DFT results

Crystal, Space group, Theory, Remark, Result
monoclinic Li3Mg2IrO6, C2/m, r2SCAN, -, magnetic moment 0.00 μB/formula unit
Mn8Cr, I4/mmm, PBEsol+SOC, another spin order may be lower, magnetic moment per formula unit 5.05 μB
orthorhombic Mg5Ni2O8, Immm, r²SCAN+U, -, magnetic moment 0.00 μB/formula unit
tetragonal CoFe2Se4, I-42m, r²SCAN+rVV10, -, magnetic moment per formula unit 3.00 μB
monoclinic Sc3CO2, C2/c, r2SCAN, -, magnetic moment per formula unit 0.00 μB
Mn2AlB2 MAB phase, Cmmm, LDA (VWN), other calculations of this phase find no net moment, total magnetic moment per formula unit 0.54 μB
orthorhombic AgMgN, Fddd, r²SCAN+rVV10, -, net magnetic moment 0.00 μB/formula unit
Ca3CoNiO6, R-3c, PBE+U, another spin order may be lower, magnetic moment 3.00 μB per formula unit
lawrencite (FeCl2), R-3m, optB88-vdW, in its own antiferromagnetic order, total magnetic moment per formula unit 0.00 μB
triclinic Ti2Sb3S4, P-1, r²SCAN+D4, -, net moment per formula unit 0.00 μB
cubic ThRu4Sb12, Im-3, r2SCAN, -, net magnetic moment 0.00 μB per formula unit
rhombohedral InTaN2, R-3m, r2SCAN, -, total magnetic moment per formula unit 0.00 μB
monoclinic CoRu5Sn6, C2/m, HSE06, "doubtful: the run may have ended in a false, metastable or unconverged electronic or spin state; another spin order may be lower", magnetic moment 4.87 μB per formula unit
cubic Na2Sn2O3, I213, r2SCAN, -, total spin moment 0.00 μB/formula unit
RbLi6NbO6, R-3m, HSE06, -, magnetic moment 0.00 μB per formula unit
NaGeP, R3m, r2SCAN, -, magnetic moment 0.00 μB/formula unit